When Ag9BS6 in #1 is calculated with r²SCAN, the bulk/shear modulus ratio is 3.93, the longitudinal sound velocity is 3.42 km/s, the transverse elastic wave velocity v_t is 1.49 km/s, the v_m is 1.69 km/s, the Debye temp. is 189 K and the lower limit of lattice thermal conductivity is 0.51 W/m·K.

When Nb3ICl7 in #156 is calculated with r2SCAN+rVV10, the bulk/shear modulus ratio is 1.73, the longitudinal sound velocity is 3.30 km/s, the transverse elastic wave velocity v_t is 1.89 km/s, the v_m is 2.09 km/s, the Debye temp. is 213 K and the lower limit of lattice thermal conductivity is 0.46 W/m·K.

When Sc4CPS2 in P2/m is calculated with r²SCAN (remark: metallic, and in good metals electrons carry most of the heat), the bulk/shear modulus ratio is 1.37, the longitudinal sound velocity is 7.98 km/s, the transverse elastic wave velocity v_t is 4.85 km/s, the v_m is 5.36 km/s, the Debye temp. is 623 K and the lower limit of lattice thermal conductivity is 1.5 W/m·K.

We ran r2SCAN+rVV10 on C4H12O3P2 in #15 and found that its bulk/shear modulus ratio is 1.63, its longitudinal sound velocity is 3.86 km/s, its transverse elastic wave velocity v_t is 2.24 km/s, its v_m is 2.49 km/s, its Debye temp. is 356 K and its lower limit of lattice thermal conductivity is 1.1 W/m·K.

When AgNbO(SeO3)2 in Cmcm is calculated with r2SCAN+rVV10, the bulk/shear modulus ratio is 1.34, the longitudinal sound velocity is 4.45 km/s, the transverse elastic wave velocity v_t is 2.72 km/s, the v_m is 3.01 km/s, the Debye temp. is 374 K and the lower limit of lattice thermal conductivity is 0.96 W/m·K.

We ran r²SCAN on YZrPd4Al2 in P-6m2 (remark: metallic, and in good metals electrons carry most of the heat) and found that its bulk/shear modulus ratio is 3.03, its longitudinal sound velocity is 4.97 km/s, its transverse elastic wave velocity v_t is 2.38 km/s, its v_m is 2.67 km/s, its Debye temp. is 304 K and its lower limit of lattice thermal conductivity is 0.79 W/m·K.

We ran r²SCAN on Cs3Cu20Te13 in #202 (remark: metallic, and in good metals electrons carry most of the heat) and found that its bulk/shear modulus ratio is 3.03, its longitudinal sound velocity is 3.39 km/s, its transverse elastic wave velocity v_t is 1.62 km/s, its v_m is 1.82 km/s, its Debye temp. is 192 K and its lower limit of lattice thermal conductivity is 0.46 W/m·K.

We ran r²SCAN on La8Co3Ru in Cm (remark: metallic, and in good metals electrons carry most of the heat) and found that its bulk/shear modulus ratio is 2.05, its longitudinal sound velocity is 2.93 km/s, its transverse elastic wave velocity v_t is 1.59 km/s, its v_m is 1.78 km/s, its Debye temp. is 165 K and its lower limit of lattice thermal conductivity is 0.33 W/m·K.

When Y2C in Fd-3m is calculated with r²SCAN (remark: metallic, and in good metals electrons carry most of the heat), the bulk/shear modulus ratio is 1.77, the longitudinal sound velocity is 5.04 km/s, the transverse elastic wave velocity v_t is 2.86 km/s, the v_m is 3.18 km/s, the Debye temp. is 333 K and the lower limit of lattice thermal conductivity is 0.74 W/m·K.

When Nb3Mo13 in #221 is calculated with r²SCAN (remark: metallic, and in good metals electrons carry most of the heat), the bulk/shear modulus ratio is 2.23, the longitudinal sound velocity is 6.43 km/s, the transverse elastic wave velocity v_t is 3.41 km/s, the v_m is 3.81 km/s, the Debye temp. is 450 K and the lower limit of lattice thermal conductivity is 1.2 W/m·K.

When K4BaGe3O9 in C2 is calculated with r²SCAN, the bulk/shear modulus ratio is 2.03, the longitudinal sound velocity is 4.74 km/s, the transverse elastic wave velocity v_t is 2.58 km/s, the v_m is 2.88 km/s, the Debye temp. is 332 K and the lower limit of lattice thermal conductivity is 0.82 W/m·K.

We ran r²SCAN on Sc3TaPt12 in P4/mmm (remark: metallic, and in good metals electrons carry most of the heat) and found that its bulk/shear modulus ratio is 2.23, its longitudinal sound velocity is 4.60 km/s, its transverse elastic wave velocity v_t is 2.44 km/s, its v_m is 2.72 km/s, its Debye temp. is 324 K and its lower limit of lattice thermal conductivity is 0.84 W/m·K.

We ran r2SCAN+U on Sr2YAlCr2O7 in #46 and found that its bulk/shear modulus ratio is 1.63, its longitudinal sound velocity is 6.45 km/s, its transverse elastic wave velocity v_t is 3.74 km/s, its v_m is 4.15 km/s, its Debye temp. is 525 K and its lower limit of lattice thermal conductivity is 1.4 W/m·K.

When Fe(AsF3)2(AsF6)2 in #14 is calculated with r2SCAN+U+rVV10, the bulk/shear modulus ratio is 1.90, the longitudinal sound velocity is 2.98 km/s, the transverse elastic wave velocity v_t is 1.65 km/s, the v_m is 1.84 km/s, the Debye temp. is 230 K and the lower limit of lattice thermal conductivity is 0.61 W/m·K.

When WO(SO4)2 in #14 is calculated with r2SCAN+rVV10, the bulk/shear modulus ratio is 1.47, the longitudinal sound velocity is 2.90 km/s, the transverse elastic wave velocity v_t is 1.73 km/s, the v_m is 1.91 km/s, the Debye temp. is 240 K and the lower limit of lattice thermal conductivity is 0.63 W/m·K.

When W3BC in #63 is calculated with r²SCAN (remark: metallic, and in good metals electrons carry most of the heat), the bulk/shear modulus ratio is 2.03, the longitudinal sound velocity is 5.98 km/s, the transverse elastic wave velocity v_t is 3.26 km/s, the v_m is 3.63 km/s, the Debye temp. is 478 K and the lower limit of lattice thermal conductivity is 1.4 W/m·K.

When LaY5Al6 in Immm is calculated with r²SCAN (remark: metallic, and in good metals electrons carry most of the heat), the bulk/shear modulus ratio is 2.05, the longitudinal sound velocity is 4.93 km/s, the transverse elastic wave velocity v_t is 2.68 km/s, the v_m is 2.99 km/s, the Debye temp. is 309 K and the lower limit of lattice thermal conductivity is 0.69 W/m·K.

When BaSr2Ir in #63 is calculated with r2SCAN+rVV10 (remark: metallic, and in good metals electrons carry most of the heat), the bulk/shear modulus ratio is 1.82, the longitudinal sound velocity is 2.52 km/s, the transverse elastic wave velocity v_t is 1.42 km/s, the v_m is 1.58 km/s, the Debye temp. is 140 K and the lower limit of lattice thermal conductivity is 0.26 W/m·K.

When BaRhGe2 in #63 is calculated with r²SCAN (remark: metallic, and in good metals electrons carry most of the heat), the bulk/shear modulus ratio is 2.48, the longitudinal sound velocity is 4.13 km/s, the transverse elastic wave velocity v_t is 2.11 km/s, the v_m is 2.37 km/s, the Debye temp. is 249 K and the lower limit of lattice thermal conductivity is 0.58 W/m·K.

We ran r²SCAN on TiP4 in C2/c (remark: metallic, and in good metals electrons carry most of the heat) and found that its bulk/shear modulus ratio is 1.49, its longitudinal sound velocity is 7.35 km/s, its transverse elastic wave velocity v_t is 4.37 km/s, its v_m is 4.84 km/s, its Debye temp. is 557 K and its lower limit of lattice thermal conductivity is 1.3 W/m·K.

When C2H16N2Na4O16P4Zn in #2 is calculated with r2SCAN+rVV10, the bulk/shear modulus ratio is 1.90, the longitudinal sound velocity is 5.75 km/s, the transverse elastic wave velocity v_t is 3.20 km/s, the v_m is 3.56 km/s, the Debye temp. is 508 K and the lower limit of lattice thermal conductivity is 1.6 W/m·K.

We ran r²SCAN on PtAuGa2 in #26 (remark: metallic, and in good metals electrons carry most of the heat) and found that its bulk/shear modulus ratio is 2.86, its longitudinal sound velocity is 3.75 km/s, its transverse elastic wave velocity v_t is 1.83 km/s, its v_m is 2.06 km/s, its Debye temp. is 240 K and its lower limit of lattice thermal conductivity is 0.63 W/m·K.

We ran r2SCAN+rVV10 on AcSCl in P21/c and found that its bulk/shear modulus ratio is 1.91, its longitudinal sound velocity is 3.36 km/s, its transverse elastic wave velocity v_t is 1.87 km/s, its v_m is 2.08 km/s, its Debye temp. is 196 K and its lower limit of lattice thermal conductivity is 0.40 W/m·K.

When Ba4Ca3Mg in P4/mmm is calculated with r²SCAN (remark: metallic, and in good metals electrons carry most of the heat), the bulk/shear modulus ratio is 1.98, the longitudinal sound velocity is 2.76 km/s, the transverse elastic wave velocity v_t is 1.52 km/s, the v_m is 1.69 km/s, the Debye temp. is 135 K and the lower limit of lattice thermal conductivity is 0.23 W/m·K.

We ran r²SCAN on La2Mg4RuCu in #38 (remark: metallic, and in good metals electrons carry most of the heat) and found that its bulk/shear modulus ratio is 1.96, its longitudinal sound velocity is 4.13 km/s, its transverse elastic wave velocity v_t is 2.27 km/s, its v_m is 2.53 km/s, its Debye temp. is 264 K and its lower limit of lattice thermal conductivity is 0.59 W/m·K.

We ran r²SCAN on Y4Ru3Cu in #123 (remark: metallic, and in good metals electrons carry most of the heat) and found that its bulk/shear modulus ratio is 2.25, its longitudinal sound velocity is 4.75 km/s, its transverse elastic wave velocity v_t is 2.51 km/s, its v_m is 2.81 km/s, its Debye temp. is 309 K and its lower limit of lattice thermal conductivity is 0.74 W/m·K.

We ran r²SCAN on HfRhPt2 in #123 (remark: metallic, and in good metals electrons carry most of the heat) and found that its bulk/shear modulus ratio is 2.06, its longitudinal sound velocity is 4.81 km/s, its transverse elastic wave velocity v_t is 2.61 km/s, its v_m is 2.91 km/s, its Debye temp. is 347 K and its lower limit of lattice thermal conductivity is 0.89 W/m·K.

We ran r²SCAN on Sc2Ni3B6 in #65 (remark: metallic, and in good metals electrons carry most of the heat) and found that its bulk/shear modulus ratio is 1.43, its longitudinal sound velocity is 8.90 km/s, its transverse elastic wave velocity v_t is 5.35 km/s, its v_m is 5.92 km/s, its Debye temp. is 830 K and its lower limit of lattice thermal conductivity is 2.4 W/m·K.

We ran r2SCAN+U on Mn7SbO8(AsO4) in #74 and found that its bulk/shear modulus ratio is 2.81, its longitudinal sound velocity is 6.31 km/s, its transverse elastic wave velocity v_t is 3.10 km/s, its v_m is 3.48 km/s, its Debye temp. is 450 K and its lower limit of lattice thermal conductivity is 1.3 W/m·K.

We ran r²SCAN on Y2FeAl8 in #123 (remark: metallic, and in good metals electrons carry most of the heat) and found that its bulk/shear modulus ratio is 1.17, its longitudinal sound velocity is 7.02 km/s, its transverse elastic wave velocity v_t is 4.43 km/s, its v_m is 4.88 km/s, its Debye temp. is 554 K and its lower limit of lattice thermal conductivity is 1.3 W/m·K.

We ran r²SCAN on BiMgMnO6 in #2 and found that its bulk/shear modulus ratio is 1.97, its longitudinal sound velocity is 5.86 km/s, its transverse elastic wave velocity v_t is 3.22 km/s, its v_m is 3.59 km/s, its Debye temp. is 477 K and its lower limit of lattice thermal conductivity is 1.4 W/m·K.

When Sr2CaS3 in #164 is calculated with r2SCAN+rVV10, the bulk/shear modulus ratio is 1.50, the longitudinal sound velocity is 5.67 km/s, the transverse elastic wave velocity v_t is 3.37 km/s, the v_m is 3.73 km/s, the Debye temp. is 377 K and the lower limit of lattice thermal conductivity is 0.79 W/m·K.